r2SCAN+rVV10 gives LiKRbP [P-3m1] a cell volume V (Z = 2) of 230.4 Å³ and a volume per atom of 28.80 Å³.
PET-OMat-S (machine-learned potential) gives Co3FeMn2P3 [Amm2] a cell volume V (Z = 2) of 201.1 Å³.
DFT-PBEsol gives AgRh7 [Fm-3m] a cell volume V of 443.4 Å³, a number of formula units Z of 4 and a volume per atom of 13.86 Å³.
r2SCAN+rVV10 gives yttrium monoiodide [P4/nmm] a cell volume V (4 atoms) of 135.0 Å³.
rigid-ion Morse (force field) gives TiO2 [C2/c] a cell volume V of 599.7 Å³ and a number of atoms in the cell of 36.
DFT-PBEsol predicts that AlPdRhFe [Pmmm] (remark: not the ground state) has a cell volume V (Z = 1) of 53.44 Å³ and a volume per atom of 13.36 Å³.
DFT (r2SCAN) gives In2Sc2N3 [P-3m1] a cell volume V (Z = 6) of 585.9 Å³.
DFT (r2SCAN) gives AlPtNi [P-62m] a cell volume V of 116.8 Å³, a number of atoms in the cell of 9 and a volume per atom of 12.98 Å³.
r2SCAN+D3(BJ)-ATM predicts that Au4SrCa [C2/m] has a cell volume V of 283.2 Å³ and a number of formula units Z of 2.
DFT-PBEsol gives ordered In0.6Ga0.4As [P4/mmm] a cell volume V of 228.3 Å³, a number of atoms in the cell of 10 and a volume per atom of 22.83 Å³.
DFT (r2SCAN) predicts that CrN [I4/m] has a cell volume V (Z = 8) of 175.4 Å³.
PBE+D3(BJ) gives SbGaSe2Te [Cm] a cell volume V (20 atoms) of 510.5 Å³.